{"compound": "TlIBrF", "space_group": "P21/m", "method": "derived from perturbation theory for the dielectric response (r2SCAN)", "difference between the two highest principal refractive indices": 0.512}